Computed values

LaIr2Si (Cmcm) by r2SCAN meta-GGA -> n(La 5d) per atom summed over filled states 2.1, occupied La 5d band center relative to the Fermi level -2.93 eV, n(La 4f) per atom summed over filled states 0.2, occupied La 4f band center relative to the Fermi level -1.99 eV, n(Ir 5d) per atom summed over filled states 8.1, occupied Ir 5d band center relative to the Fermi level -2.93 eV
Ra2Ge (#62) by r2SCAN meta-GGA -> N(EF) 0.007 per eV per atom
ZrTi2Nb (P4/mmm) by r2SCAN meta-GGA -> 11 component of the elastic stiffness tensor in Voigt notation 158 GPa, 12 component of the elastic stiffness tensor in Voigt notation 78.2 GPa, 13 component of the elastic stiffness tensor in Voigt notation 88.5 GPa, 33 component of the elastic stiffness tensor in Voigt notation 141 GPa, 44 component of the elastic stiffness tensor in Voigt notation 27.2 GPa, 66 component of the elastic stiffness tensor in Voigt notation 36.1 GPa
UVN2 (#62) by r2SCAN meta-GGA -> shear elastic modulus 133 GPa, elastic modulus 332 GPa, Poisson ratio (ν) 0.24, density ρ 11.4 g/cm3, bulk modulus of elasticity 216 GPa, AU 0.08
Pt substituting for Ni at the NiGe(212)/Ge(001) interface, 1.55×10¹⁴ per cm² by r2SCAN meta-GGA (remark: the Fermi level reaches a band edge; an idealized interface; this method failed its lab check) -> barrier height for electrons (ΦB,n) 0.34 eV, p-type Schottky barrier height 0.02 eV
film of RbHoSe2 (0001) on Cd2GeAs4 (100) by r²SCAN+rVV10 -> work of separation per unit area 0.349 J m⁻², shortest nearest-neighbour distance across the interface 3.47 Å, interfacial dipole -3.00 eV
K2Na2Sb2F10·3H2O (#63) by r²SCAN shifted to the HSE06 gap -> static refractive index n(0) 1.52, ion-clamped dielectric constant 2.31, real part of the complex refractive index at 589 nm 1.54, long-wavelength refractive-index anisotropy 0.035, birefringence at 589 nm 0.036, νd 45
lithium hexafluorostannate (Li2SnF6) (#150), +1% biaxial strain in the (10-10) plane by MACE-MPA-0 (machine-learned potential) -> V/N 12.5 Å^3/atom